Computed values

When Cr2C (space group P-3m1) is calculated with r2SCAN meta-GGA, the total magnetic moment is 0.00 μB/formula unit.
We ran r²SCAN+rVV10 on Na4W11Si18 (space group P4/nmm, no. 129) (remark: the magnetic order is undecided) and found that its total magnetic moment is 1.33 μB/formula unit.
We ran r2SCAN meta-GGA on EuTl3 (space group Pm-3m) and found that its total magnetic moment is 0.00 μB/formula unit.
We ran r²SCAN+rVV10 on RbMoNS2 (space group Cmcm, no. 63) and found that its total magnetic moment is 0.00 μB/formula unit.